First-principles data

At the DD-RSH-CAM level, interstitial H in MgTi2O2(PO4)2 (P21/c) shows a (+/0) donor level above the valence band of 4.20 eV. According to HSE06 hybrid DFT, a Vac_O center in Mg2Ge3O8 (#12) (crystallographic position 8j, x/a = 0.11, y/b = 0.23, z/c = 0.87) has a (2+/0) transition level above the valence band of 3.34 eV and a (2+/0) transition level below the conduction band of 1.98 eV. At the r2SCAN with HSE06 band edges level, a F_O center in rubidium bisulfate (#7) (Wyck. 2a, frac. coords. 0.84 0.49 0.94) shows a (0/-) acceptor level above the valence band of 3.94 eV and a (0/-) acceptor level below the conduction band of 3.43 eV. According to DD-RSH-CAM, a H_i center in Bi3B5O12 (#62) has a (+/-) transition level above the valence band of 4.21 eV and a (+/-) transition level below the conduction band of 1.70 eV. According to HSE06 hybrid DFT, a N_i center in LiBa2ReN4 (#11) has a (+/0) donor level above the valence band of 1.32 eV, a (+/0) donor level below the conduction band of 1.50 eV, a (0/-) acceptor level above the valence band of 2.12 eV and a (0/-) acceptor level below the conduction band of 0.70 eV. According to r2SCAN+rVV10 with HSE06 band edges, a K_Cu center in KCuS (#62) has a (+/0) donor level above the valence band of 0.33 eV and a (+/0) donor level below the conduction band of 2.61 eV. According to HSE06 hybrid DFT, F on S's site in ScInS2 (R-3m) has a (+/0) donor level above the valence band of 0.83 eV and a (+/0) donor level below the conduction band of 0.00 eV. According to r2SCAN with HSE06 band edges, a Vac_O center in tristrontium tungstate (#14) (at (0.39, 0.05, 0.28) on a 4e lattice site) (remark: further charges may be stable; From another starting structure this defect rearranged the whole cell, so a lower form exists, its energies are upper limits, and its levels may be wrong) has a (2+/+) double donor level above the valence band of 3.50 eV, a (2+/+) double donor level below the conduction band of 1.03 eV, a (+/0) donor level above the valence band of 4.11 eV and a (+/0) donor level below the conduction band of 0.42 eV.